Simulation summary

With DFT (PBEsol), we obtain for SiGeO4 (I41md) a cell volume V of 207.1 Å³ and a number of formula units Z of 4. Calculations on La4Rh4InGa (C2/m) with DFT (PBEsol) yield a cell volume V of 438.2 Å³ and a number of formula units Z of 2. With r2SCAN meta-GGA, we obtain for Ba5Sr2Ta3O15 (I4) a cell volume V (100 atoms) of 1560 Å³ and a volume per atom of 15.60 Å³. With DFT-LDA, we obtain for CsHf2N3 (P-3m1) a cell volume V of 87.31 Å³, a number of formula units Z of 1 and a volume per atom of 14.55 Å³.